{"formula": "orthorhombic Ga₂Mg₄Y₂Si", "sg": "Pmc2₁", "xc": "r²SCAN", "cell volume (Z = 2) [Å³]": 385.4}
{"formula": "Si4O7S2", "sg": "C2", "xc": "r²SCAN", "unit cell volume [Å³]": 428.7, "number of atoms in the cell": 26, "volume per atom [Å³]": 16.49}
{"formula": "hexagonal In₃Au", "sg": "P6₃/mmc", "xc": "SevenNet-0 (machine-learned potential)", "unit cell volume (Z = 2) [Å³]": 215.4}
{"formula": "Si5C4Ge", "sg": "P3m1", "xc": "r²SCAN", "unit cell volume (10 atoms) [Å³]": 129.7}
{"formula": "tetragonal CuSnO₂", "sg": "P4mm", "xc": "PBE+D3(BJ)", "volume of the unit cell (4 atoms) [Å³]": 61.19}
{"formula": "triclinic ordered Mn₂Ga₀.₅Al₀.₅", "sg": "P1̄", "xc": "r²SCAN", "cell volume (6 atoms) [Å³]": 86.34}
{"formula": "monoclinic KNBr", "sg": "C2/m", "xc": "r²SCAN+rVV10", "cell volume [Å³]": 369.0, "number of atoms in the cell": 12}
{"formula": "Li4BaBi2Te", "sg": "P4/mmm", "xc": "r²SCAN+rVV10", "conventional cell volume [Å³]": 212.0, "number of atoms in the cell": 8}
{"formula": "tetragonal MnNi₃Y₂Ge₄", "sg": "P4̄m2", "xc": "r²SCAN", "remark": "doubtful", "conventional cell volume (Z = 1) [Å³]": 162.9}
{"formula": "tetragonal Fe₂ThSi₂", "sg": "I4/mmm", "xc": "r²SCAN+rVV10", "conventional cell volume [Å³]": 159.4, "number of formula units Z": 2}
{"formula": "pyrite-type OsS2", "sg": "Pa-3", "xc": "rev-vdW-DF2", "volume of the conventional unit cell [Å³]": 180.6, "number of atoms in the cell": 12, "volume per atom [Å³]": 15.05}
{"formula": "cubic In₅AuSe₈", "sg": "F4̄3m", "xc": "PET-OMAD-S (machine-learned potential)", "unit-cell volume (56 atoms) [Å³]": 1452, "volume per atom [Å³]": 25.93}
{"formula": "Hf2ZrNi4Si4", "sg": "Immm", "xc": "GGA-PBEsol", "unit cell volume (Z = 2) [Å³]": 302.9, "volume per atom [Å³]": 13.77}
{"formula": "monoclinic Ca₃BaO₄", "sg": "C2/m", "xc": "PBE+D3(BJ)", "unit-cell volume [Å³]": 255.0, "number of formula units Z": 2}
{"formula": "KTlAu2I4", "sg": "I222", "xc": "r²SCAN", "volume of the conventional unit cell [Å³]": 631.5, "number of atoms in the cell": 16}
{"formula": "orthorhombic silver sulphide (Ag₂S)", "sg": "Cmcm", "xc": "GGA-PBEsol", "unit-cell volume [Å³]": 232.4, "number of atoms in the cell": 12}
{"formula": "BaAl2Ti2O8", "sg": "P-3", "xc": "r²SCAN", "unit cell volume [Å³]": 212.7, "number of atoms in the cell": 13}
{"formula": "monoclinic ZrAuPO₅", "sg": "C2/c", "xc": "r²SCAN", "unit-cell volume [Å³]": 444.1, "number of formula units Z": 4}
{"formula": "Nb8Si11As5", "sg": "Pmm2", "xc": "r²SCAN", "conventional cell volume (24 atoms) [Å³]": 382.1}
{"formula": "ReAlSn", "sg": "I4mm", "xc": "WC", "cell volume (Z = 2) [Å³]": 98.12}
{"formula": "tetragonal TaK₃O₈", "sg": "I4̄2m", "xc": "LDA", "unit cell volume [Å³]": 331.0, "number of formula units Z": 2, "volume per atom [Å³]": 13.79}
{"formula": "orthorhombic SnHf₃O₈", "sg": "Cmmm", "xc": "r²SCAN", "volume of the unit cell (24 atoms) [Å³]": 257.0, "volume per atom [Å³]": 10.71}
{"formula": "Au3Al", "sg": "Fmmm", "xc": "EAM (force field)", "volume of the conventional unit cell (Z = 4) [Å³]": 271.3, "volume per atom [Å³]": 16.95}
{"formula": "NdZr2Mn6Si6", "sg": "I4/mmm", "xc": "r²SCAN", "conventional cell volume [Å³]": 455.1, "number of formula units Z": 2, "volume per atom [Å³]": 15.17}
{"formula": "cubic vanadium disilicide (VSi₂)", "sg": "Fm3̄m", "xc": "SevenNet-l3i5 (machine-learned potential)", "unit cell volume (12 atoms) [Å³]": 183.1}
{"formula": "cubic CuLiS", "sg": "F4̄3m", "xc": "PBEsol+D3(BJ)", "volume of the conventional unit cell (Z = 4) [Å³]": 158.9}
{"formula": "tetragonal Ni₄W₃MoV₈", "sg": "I4/mmm", "xc": "GGA-PBEsol", "unit cell volume [Å³]": 415.5, "number of atoms in the cell": 32, "volume per atom [Å³]": 12.98}
{"formula": "cubic AgGe₄As₃", "sg": "P4̄3m", "xc": "r²SCAN", "cell volume V (Z = 1) [Å³]": 198.3}
{"formula": "Pd2Ag3", "sg": "R-3m", "xc": "GGA-PBEsol", "volume of the conventional unit cell (hexagonal axes, Z = 3) [Å³]": 235.2, "volume per atom [Å³]": 15.68}
{"formula": "CaPbP2", "sg": "I-42d", "xc": "rSCAN", "conventional cell volume [Å³]": 470.6, "number of atoms in the cell": 16, "volume per atom [Å³]": 29.41}
{"formula": "monoclinic PtNiS₄", "sg": "C2/m", "xc": "r²SCAN+rVV10", "unit cell volume (Z = 2) [Å³]": 207.4}
{"formula": "rock-salt scandium mononitride", "sg": "Fm3̄m", "xc": "r²SCAN", "cell volume V (Z = 4) [Å³]": 91.65}